According to r2SCAN meta-GGA, Zr2Pd4Pt in C2/m, #12 has an elastic tensor component C44 of 92.2 GPa, an elastic tensor component C55 of 59.3 GPa, an elastic tensor component C66 of 94.4 GPa, an elastic tensor component C15 of -20.5 GPa, an elastic tensor component C25 of -0.7 GPa and an elastic tensor component C35 of 8.3 GPa. At the r2SCAN meta-GGA level, HfZrNiCu in Amm2, #38 shows a reflectivity at 450 nm of 46 %, a reflectivity at 550 nm of 52 %, a reflectivity at 633 nm of 56 % and a reflectivity at 650 nm of 57 %. According to HSE06 hybrid DFT, the Ag_Pd defect (site 4 of 4) in YPd9In2 in P4/mmm, #123 (1 out of 18) (remark: doubtful: it includes the strain energy of another functional's geometry) has a substitutional energy of 0.28 eV. According to r²SCAN+rVV10, Ac4CoCl5 in Immm has a D(EF) with spin-orbit interaction of 0.27 per eV per atom. At the r2SCAN meta-GGA level, YAgCr2O8 in I-4, #82 shows a highest polar LO phonon frequency of 949 1/cm. According to r²SCAN+rVV10 with HSE06 band edges, Cmcm CaTi2O4(001) on P63/mmc MoSe2(0001) (remark: this method failed a lab check: a barrier's change between two metals on one substrate) has a φBn of 0.46 eV and a φBp of 0.94 eV. According to r²SCAN shifted to the HSE06 gap, Li2TlCuCl4 in Cmcm has a RI (long-wavelength limit) of 1.92, an ε∞ of 3.70, an index of refraction at 589 nm of 1.98, a Δn (long-wavelength limit) of 0.094, a birefringence (λ = 589 nm) of 0.120 and a Vd of 20. At the HISS level, Fe6AlGe in P-6m2, #187 (FM spin arrangement) shows a density of states within about 0.2 eV of the Fermi energy of 0.268 states/eV per atom, a spin polarization near the Fermi level of -19.36 % and a largest on-site spin moment of 2.975 μB. According to HSE06 hybrid DFT, the v_As defect in GaAl2As3 in Cc, #9 (4a (0.37, 0.42, 0.12)) has an E(+/3+) - E_VBM of 0.26 eV, an E_CBM - E(+/3+) of 1.81 eV, an E(0/+) - E_VBM of 1.02 eV, an E_CBM - E(0/+) of 1.06 eV, an E(-/0) - E_VBM of 1.02 eV and an E_CBM - E(-/0) of 1.06 eV. According to r2SCAN meta-GGA, α-thorium(100) surface has a WF of 3.43 eV. In experiments on Th (fcc (α-Th), Fm-3m), the work function is 3.4 eV. According to r2SCAN meta-GGA, YSc2Cu3 in P4/mmm, #123 has a real dielectric function ε1(633 nm) of -2.3 and a dielectric loss factor ε″ at 633 nm wavelength of 6.8. At the vdW-DF level, Ta2CrOs in P4/mmm, #123 shows a cell volume per atom of 15.9 Å3/atom. According to r²SCAN with HSE06 band edges, the v_N defect in Al3O3N in R-3m, #166 (in the growth environment that most promotes this defect) (remark: further charges may be stable) has a defect formation energy at the valence band maximum (q = +3) of -4.60 eV, a defect formation energy at the valence band maximum (q = +2) of -3.46 eV, a defect formation energy at the valence band maximum (q = +1) of -1.74 eV, a defect formation energy at the valence band maximum (q = 0) of 3.47 eV, a defect formation energy at the valence band maximum (q = -1) of 9.48 eV and a defect formation energy at the valence band maximum (q = -2) of 15.50 eV. According to r²SCAN+rVV10, amorphous Zr32Ta27Al26Hf15 oxide (remark: a learned potential made the glass) has a Cahill–Pohl κ_min at 300 K of 0.98 W/mK, a high-temperature k_min from the Cahill model of 1.1 W/mK, a P-wave velocity VP of 5.08 km/s and a S-wave velocity of 2.74 km/s. According to DFT (PBEsol), TiPtNiMg in F-43m, #216 has a cell volume per atom of 14.3 Å3/atom. At the r²SCAN+rVV10 level, MoSe4 in P2_1, #4 shows a ΔEf of -0.41 eV per atom.